Calculated properties

| Compound | Space group | Case | Functional | Remark | Result |
|---|---|---|---|---|---|
| ordered Cd0.25Hg0.75S0.5Se0.5 | Amm2 | - | HSE06 | - | enthalpy of formation -0.38 eV/atom |
| Ga4PtRh | P4/mmm | - | r2SCAN | - | computed Eg (with SOC) 0.00 eV |
| AgCa2O3 | C2/c | - | an independent-particle absorption spectrum (r2SCAN, shifted to HSE06's gap) | - | computed absorption onset relative to the band gap 0.02 eV; birefringence at 589 nm 1.891; n at 589 nm 1.06 |
| Hf3Bi/Al2O3 gate stack | - | - | r2SCAN with HSE06 band edges | a learned potential made the glass; doubtful | p-type Schottky barrier 4.58 eV |
| Sn2Au2Sr | P21/m | - | r2SCAN | - | DOS at EF with SOC 0.40 per eV per atom |
| PdGaSn3 | C2/m | - | r2SCAN | - | size of the Ga NMR quadrupolar coupling CQ 41.9 MHz; highest nuclear quadrupole resonance frequency of gallium 21.6 MHz |
| AuV2TaN | P4/mmm | - | r2SCAN | - | ρλ product along the least favorable axis 20.9 ×10⁻¹⁶ Ω m² |
| Mg7B10O2 | R-3m | spin-orbit: if heavy | r2SCAN with the coupling to phonons | - | Sommerfeld coefficient γ (r2SCAN, SOC-corrected where applicable) 10.50 mJ/(mol K²) |
| PbSn3Te4 | Pm-3m | Pb and Sn on each other's sites, charge: 0 | r2SCAN+rVV10 | - | energy cost of swapping two nearby atoms -0.03 eV |
| wurtzite GaN | - | zinc substitutional on gallium neighboring a fluorine substitutional on nitrogen | HSE06 | - | trap level Et − Ev (-/+) 3.15 eV; trap depth Ec − Et (-/+) 0.04 eV |
| Nb3Ru5 | Cmmm | - | r2SCAN | - | lightness (L*) 83; redness (a*) -2; b* -1; chroma C* 2 |
| MgAg2SnSe4 | I-42m | - | HSEsol | without LO-TO splitting | highest Γ-point phonon frequency 284 1/cm |